Simulation summary

compound, space group, system, functional, remark, cell spin magnetic moment [μB], maximum atom-resolved spin moment [μB]
Ga2AlBN4, No. 111, "neutral Ga monovacancy, 32-atom cell", DFT (LDA), -, 3, 0.522
Cs2Ag2ZrS3Se, No. 1, "Bi at the S position (site 1 of 3), 1 in 12", DFT-PBEsol, -, 1, 0.271
La2CoPtO6, No. 14, "neutral interstitial H atom, 40-atom cell", r2SCAN+rVV10, -, 11, 2.542
Gd3TaO7, No. 20, "F at the O position (site 3 of 5), 1 in 28", DFT (r2SCAN), -, 83, 6.914
PbZnS2, P3m1, "Cl substituting for S (site 4 of 4), 1 in 16", rVV10, "doubtful: the moment doesn't fit the electron count, so bands are partly filled on this k-mesh", 0.670, 0.101
alpha-As2Te3, C2/m, "V substituting for Te (site 1 of 3), 8.33% V", BEEF-vdW, "doubtful: the moment doesn't fit the electron count, so bands are partly filled on this k-mesh", 2.459, 2.107
FeAlF6, No. 163, "neutral Al monovacancy, 48-atom cell", r2SCAN+rVV10, -, 27, 3.670
CaAg2SnS4, No. 121, "N at the S position, 1 in 16", DFT-PBEsol, "doubtful: the moment doesn't fit the electron count, so bands are partly filled on this k-mesh", 0.693, 0.202
β-Ge3N4, P63/m, "Re substituting for Ge, 1 in 18", rSCAN, -, 1, 0.732
ZnAg5Nb2S8, No. 1, close pair, DFT-PBEsol, "doubtful: the moment doesn't fit the electron count, so bands are partly filled on this k-mesh", 1.5, 0.364
CaPdO3, No. 63, "neutral Pd-on-Ca antisite defect, 30-atom cell", DFT (r2SCAN), -, 2, 1.096
BaInCrF6, No. 156, "Cd at the In position, 1 in 6", DFT-PBEsol, -, 19, 2.494
InAl5Sb6, No. 156, "neutral Al monovacancy (site 1 of 5), 48-atom cell", DFT-PBEsol, "doubtful: the moment doesn't fit the electron count, so bands are partly filled on this k-mesh", 0.523, 0.077
SrTa4O11, No. 182, "Hf at the Ta position (site 2 of 2), 1 in 8", DFT-PBEsol, "doubtful: the moment doesn't fit the electron count, so bands are partly filled on this k-mesh", 0.799, 0.090
AgTeO3, No. 11, "Bi at the Te position (6-fold site), 1 in 8", r2SCAN+D3(BJ)-ATM, -, 1, 0.341
CaMn2NAs, Cmcm, "neutral Ca vacancy, 30-atom cell", hybrid DFT (HSE06), doubtful, 0.250, 4.015